According to r²SCAN, Rb2TiO3 (space group Cmce) (at 300 K) has a cubic-to-harmonic force ratio in percent at classical thermal displacements of 18, a four-phonon percentage of the total scattering rate of heat-carrying phonons of 23 and a wave-like tunneling share of κL in percent of 21.

At the r²SCAN level, CaAg₂V₄O₁₂ (space group P4/nbm) (absolute temperature 300 K) shows a cubic-to-harmonic force ratio in percent at classical thermal displacements of 15, a four-phonon percentage of the total scattering rate of heat-carrying phonons of 14 and a wave-like tunneling share of κL in percent of 30.

At the r²SCAN level, Sr₂MnN₃ (space group P1̄) (absolute temperature 600 K) shows a cubic-to-harmonic force ratio in percent at classical thermal displacements of 22, a four-phonon percentage of the total scattering rate of heat-carrying phonons of 12 and a wave-like tunneling share of κL in percent of 18.

According to r²SCAN, Cd₂GeSiP₄ (space group I4̄) (absolute temperature 300 K) has a cubic-to-harmonic force ratio in percent at classical thermal displacements of 17, a four-phonon percentage of the total scattering rate of heat-carrying phonons of 11 and a wave-like tunneling share of κL in percent of 0.00.

According to r2SCAN+rVV10, PdSiSeS2 (space group C2/m) (at 600 K) has a cubic-to-harmonic force ratio in percent at classical thermal displacements of 24, a four-phonon percentage of the total scattering rate of heat-carrying phonons of 18 and a wave-like tunneling share of κL in percent of 2.

According to r2SCAN+rVV10, ZnIn2Te2Se2 (space group C2) (at 600 K) has a cubic-to-harmonic force ratio in percent at classical thermal displacements of 28, a four-phonon percentage of the total scattering rate of heat-carrying phonons of 19 and a wave-like tunneling share of κL in percent of 5.

According to r²SCAN, GaRuSbO₆ (space group P4₂nm) (absolute temperature 600 K) has a cubic-to-harmonic force ratio in percent at classical thermal displacements of 17, a four-phonon percentage of the total scattering rate of heat-carrying phonons of 7 and a wave-like tunneling share of κL in percent of 6.

At the r²SCAN level, lead tetraborate (space group Pmn2₁) (absolute temperature 600 K) shows a cubic-to-harmonic force ratio in percent at classical thermal displacements of 14, a four-phonon percentage of the total scattering rate of heat-carrying phonons of 13 and a wave-like tunneling share of κL in percent of 20.